Computed values

Compound, Space group, Method, Result
orthorhombic ScHf3N, "Pmn2_1, No. 31", r2SCAN meta-GGA, cell volume V 186.7 Å³; number of formula units Z 2
tetragonal TiNi2Ga, "P4/mmm, No. 123", PET-OMat-S (machine-learned potential), unit cell volume (Z = 1) 52.17 Å³; volume per atom 13.04 Å³
orthorhombic Ba3SrSSe3, "Pmmm, No. 47", DFT (PBEsol), volume of the conventional unit cell 263.5 Å³; number of atoms in the cell 8
Pd, Fm-3m, DFT (PBE), volume of the unit cell 61.17 Å³; number of atoms in the cell 4
monoclinic ordered Zr0.5Ti0.5Si, "P2_1/m, No. 11", DFT (PBEsol), cell volume V (8 atoms) 127.8 Å³; volume per atom 15.98 Å³
orthorhombic ZrRhPtPd, "Pmmm, No. 47", optB88-vdW, unit cell volume (4 atoms) 64.49 Å³
orthorhombic NaCa2InS4, "Cmmm, No. 65", HSEsol, cell volume V (Z = 2) 345.3 Å³
orthorhombic Cs4BaCaH8, "Cmmm, No. 65", r2SCAN meta-GGA, conventional cell volume 735.3 Å³; number of atoms in the cell 28